DFT results

With r2SCAN meta-GGA, we obtain for monoclinic HfO2 (P21/c) an n-type DOS effective mass of 1.9 mₑ, an electron effective density of states (Nc) at room temperature of 6.4e+19 cm^-3, a splitting between the lowest and second-lowest conduction bands of 0.54 eV, a m$_h$ of 2.5 mₑ, an effective hole mass for density of states calculations of 3.7 mₑ and a N$_v$ at room temperature of 1.8e+20 cm^-3.
With rVV10, we obtain for GeSb2Te4 (R3m) (+2% uniaxial strain along [11-20]) a mean ε$_{trans}$ of -0.564 %.
With r2SCAN meta-GGA, we obtain for Ca$_2$CuGa$_7$ (P4mm) an unscreened Drude plasma energy of 5.10 eV, a lowest principal unscreened plasma frequency of 2.12 eV, a ħω of the lowest plasmon of 13.42 eV, a quasi-static Q$_{LSPR}$ (−ε$_1$/ε$_2$) at 633 nm of 0.00, a solar energy absorption of an opaque layer of 38 % and a VLT (10 nm film) of 14 %.
Calculations on BaErCuS$_3$ (Cmcm) with HSE06 hybrid DFT yield a high-frequency relative permittivity of 5.66, a RI of 2.38, a birefringence of 0.128, a reflectance R (hν < E$_g$) of 0.167 and an α$_{el}$ of 19.8 Å³ per formula unit.
Calculations on TiS$_2$ (R3m) with r2SCAN+D3(BJ) yield a mass density of 3.237 g/cm³, a mean nearest-neighbor separation of 2.433 Å, an a-axis length of 3.329 Å, a lattice parameter c of 17.96 Å and an average distance from the S site to its 3 nearest neighbors of 2.434 Å. In the lab, TiS2 (P-3m1) shows a density of 3.22 g/cm³ (293 K).
With DFT (PBEsol), we obtain for BaPdSi$_3$ (I4mm) a c-axis resistivity scaling figure of merit (ρ$_{0λ}$) of 23.22 10⁻¹⁶ Ω m².
Calculations on VCrAs₂ (Pmc2₁, #26) with r2SCAN meta-GGA yield a stiffness matrix element C$_{44}$ of 119 GPa, a stiffness matrix element C$_{55}$ of 112 GPa and a stiffness matrix element C$_{66}$ of 61.2 GPa.
With r2SCAN meta-GGA, we obtain for La$_2$Rh$_4$BiAs$_3$ (P$\bar{4}$m2) a Fermi-level density of states of 0.63 per eV per atom.
Calculations on Fe$_3$Ir$_2$Ni$_5$ (P3m1) with r2SCAN meta-GGA yield a density of states within about 0.2 eV of the Fermi energy of 1.139 states/eV per atom, a spin polarization near the Fermi level of -50.56 % and a highest spin moment of any atom of 2.850 μ_B.
Calculations on TiTa$_8$ (I4/mmm) with r2SCAN meta-GGA yield a K$_0$ of 187 GPa.
Calculations on SrRuO$_3$ (P2$_1$/m) with r2SCAN meta-GGA yield a specific isochoric heat capacity c$_v$ at T = 298 K of 0.414 kJ/(kg K).
With r2SCAN+rVV10 with HSE06 band edges, we obtain for sulfur on the selenium site in W$_2$SeS$_3$ (Pm) (in the growth limit that most favours this defect) a defect formation energy with E$_F$ halfway between the VBM and CBM of -0.04 eV.
With r2SCAN meta-GGA, we obtain for the (110) surface plane of La$_3$VO$_6$ (Cmc2$_1$) a surface energy γ of 0.8 J/m2.
With r2SCAN with HSE06 band edges, we obtain for TiAl/AlGaSb$_2$ (110) (remark: this method failed a lab check: a barrier's change between two contacts on one III–V crystal; this method failed a lab check: a barrier's change between two nitrides or other such compounds on Si or Ge) an electron Schottky barrier of 0.41 eV and a hole Schottky barrier of 0.44 eV.
With r2SCAN+U, we obtain for BaCo$_2$V$_2$O$_8$ (I4$_1$/acd) a main component V$_{zz}$ of the EFG tensor at Ba of -1.46 ×10²¹ V/m², an EFG asymmetry (Ba) of 0.00, a magnitude of C$_Q$(Ba) of 8.33 MHz, a highest-frequency Ba NQR line of 4.17 MHz, a main component V$_{zz}$ of the EFG tensor at Co of 9.97 ×10²¹ V/m² and an EFG asymmetry (Co) of 0.16.
Calculations on a fluorine-on-tellurium substitution in In$_2$TeSe$_2$ (I4$_1$md) with r2SCAN+rVV10 with HSE06 band edges yield a charge-state transition level (+1/-1) referenced to the VBM of 1.12 eV and a charge-state transition level (+1/-1) under the CBM of 1.08 eV.